| crystal | symmetry | system | method | result | experiment |
|---|---|---|---|---|---|
| Nb2MnIr5 | Amm2 | - | r2SCAN meta-GGA | energy above hull 7 meV/atom; cohesive energy 7.07 eV/atom; states at Fermi level 0.37 per eV per atom; unenhanced Sommerfeld coefficient 7.04 mJ/(mol K²); density 16.83 g/cm³; formation energy with spin-orbit coupling -0.606 eV/atom | - |
| Ca2Pt2Zn | Immm | - | r2SCAN meta-GGA | energy above hull 0.0 meV/atom; cohesive energy 4.35 eV/atom; states at Fermi level 0.40 per eV per atom; unenhanced Sommerfeld coefficient 4.70 mJ/(mol K²); density 8.53 g/cm³; formation energy with spin-orbit coupling -0.924 eV/atom | - |
| Y5Ru2Au | I4/mcm | - | r2SCAN meta-GGA | energy above hull 11 meV/atom; cohesive energy 5.06 eV/atom; states at Fermi level 0.79 per eV per atom; unenhanced Sommerfeld coefficient 14.80 mJ/(mol K²); density 7.22 g/cm³; formation energy with spin-orbit coupling -0.490 eV/atom | - |
| Fe3Co4Si | I4/mmm | - | r2SCAN meta-GGA | energy above hull 13 meV/atom; cohesive energy 5.00 eV/atom; states at Fermi level 0.23 per eV per atom; unenhanced Sommerfeld coefficient 4.24 mJ/(mol K²); density 7.97 g/cm³ | - |
| Y2Zn3Si | Pmc21 | - | r2SCAN meta-GGA | energy above hull 14 meV/atom; cohesive energy 3.46 eV/atom; states at Fermi level 0.27 per eV per atom; unenhanced Sommerfeld coefficient 3.84 mJ/(mol K²); density 5.71 g/cm³ | - |
| Hf12In3Al | P4/mmm | - | r2SCAN meta-GGA | energy above hull 5 meV/atom; cohesive energy 5.64 eV/atom; states at Fermi level 0.74 per eV per atom; unenhanced Sommerfeld coefficient 27.7 mJ/(mol K²); density 12.33 g/cm³; formation energy with spin-orbit coupling -0.196 eV/atom | - |
| genthelvite (Zn4Be3Si3O12S) | - | - | r2SCAN meta-GGA | vibrational entropy (50 K) 16 J/(mol K); vibrational entropy (100 K) 76 J/(mol K); vibrational entropy (200 K) 214 J/(mol K); vibrational entropy (298 K) 343 J/(mol K); vibrational entropy (600 K) 651 J/(mol K); vibrational entropy (1000 K) 918 J/(mol K) | - |
| Al4GeSb2Te | I-42m | - | r2SCAN+rVV10, harmonic | ratio of the lowest phonon gap's upper edge to its lower (1 if there is no gap) by r2SCAN 1.44; zero-point energy by r2SCAN 37.5 meV per atom; vibrational entropy at 298 K by r2SCAN 255.2 J/(mol K) | - |
| NaGaSe2 | R-3m | - | DFT (PBEsol) | entropy at 298.15 K 151.56 J/(mol K) | - |
| PbCl2-type ThS2 | Pnma | - | r2SCAN meta-GGA | vibrational entropy (50 K) 12.0 J/(mol K); vibrational entropy (100 K) 33.6 J/(mol K); vibrational entropy (200 K) 71.1 J/(mol K); vibrational entropy (298 K) 97.5 J/(mol K); vibrational entropy (600 K) 147.6 J/(mol K); vibrational entropy (1000 K) 185.4 J/(mol K) | standard entropy 23.02 cal/(mol K) (298.15 K, low-temperature calorimetry) |
| Zr2TiMg3 | P4/mmm | - | PBEsol+DMFT | electronic heat capacity coefficient γ 9.438 mJ/(mol K²) | - |
| Ni6GaGe | P4/mmm | - | r2SCAN meta-GGA | energy above hull 0.0 meV/atom; cohesive energy 4.59 eV/atom; states at Fermi level 0.63 per eV per atom; unenhanced Sommerfeld coefficient 12.00 mJ/(mol K²); density 9.29 g/cm³ | - |
| Pt8Cu2Al | C2/m | - | r2SCAN meta-GGA | energy above hull 46 meV/atom; cohesive energy 5.48 eV/atom; states at Fermi level 0.67 per eV per atom; unenhanced Sommerfeld coefficient 17.4 mJ/(mol K²); density 17.84 g/cm³; formation energy with spin-orbit coupling -0.299 eV/atom | - |
| Hf2GeSi | P21/m | - | r2SCAN meta-GGA | energy above hull 25 meV/atom; cohesive energy 6.07 eV/atom; states at Fermi level 0.23 per eV per atom; unenhanced Sommerfeld coefficient 2.16 mJ/(mol K²); density 10.89 g/cm³; formation energy with spin-orbit coupling -0.756 eV/atom | - |
| Ti4ON4 | I4/m | - | a learned potential, quasi-harmonic to first order, at constant pressure, without any electrons' part, on a structure that the potential relaxed and DFT didn't | heat capacity at constant pressure at 300 K by a learned potential 162.9 J/(mol K) | - |
| Co2VSi | Fm-3m | - | PBEsol+DMFT at 600 K with a fixed double counting | magnetic ions' share of the states at the poorer edge of the gap by DMFT, taken as 0 if there is no gap or a wide band sets it 0.00 %; electronic heat capacity coefficient by DMFT 39.6 mJ/(mol K²) | - |
| Ni3P2 | P-4m2 | fixed Rh3P2 cell | PBEsol+DMFT | electronic heat capacity coefficient γ 10.840 mJ/(mol K²) | - |
| Co2Se3 (dicobalt triselenide) | - | (0001)-oriented film, ~10 Å thick, outermost Co replaced by Fe | PBEsol+DMFT | electronic heat capacity coefficient γ 19.925 mJ/(mol K²) | - |
| TaRuCoAl | Pmmm | - | PBEsol+DMFT | electronic heat capacity coefficient γ 14.384 mJ/(mol K²) | - |
| AuIBr3 | P1 | - | r2SCAN+rVV10 | energy above hull 63 meV/atom; cohesive energy 2.02 eV/atom; states at Fermi level 0.09 per eV per atom; unenhanced Sommerfeld coefficient 1.00 mJ/(mol K²); density 5.74 g/cm³; formation energy with spin-orbit coupling -0.081 eV/atom | - |
| YbZnF4 | P21/c | - | r2SCAN meta-GGA | energy above hull 112 meV/atom; cohesive energy 4.45 eV/atom; states at Fermi level 0.93 per eV per atom; unenhanced Sommerfeld coefficient 13.14 mJ/(mol K²); density 6.92 g/cm³; formation energy with spin-orbit coupling -3.292 eV/atom | - |
| CaCoRhB2 | I-4m2 | - | r2SCAN meta-GGA | energy above hull 71 meV/atom; cohesive energy 5.38 eV/atom; states at Fermi level 0.16 per eV per atom; unenhanced Sommerfeld coefficient 1.85 mJ/(mol K²); density 5.47 g/cm³ | - |
| SrCuSb2O5 | P-3 | - | PET-MAD, harmonic, on a structure that the potential relaxed and DFT didn't | ratio of the lowest phonon gap's upper edge to its lower (1 if there is no gap) by a learned potential 1.05; zero-point energy by a learned potential 61.7 meV per atom; vibrational entropy at 298 K by a learned potential 210.6 J/(mol K) | - |
| SrAgSn2 | Cmcm | - | r2SCAN meta-GGA | energy above hull 65 meV/atom; cohesive energy 3.20 eV/atom; states at Fermi level 0.39 per eV per atom; unenhanced Sommerfeld coefficient 3.68 mJ/(mol K²); density 6.69 g/cm³; formation energy with spin-orbit coupling -0.400 eV/atom | - |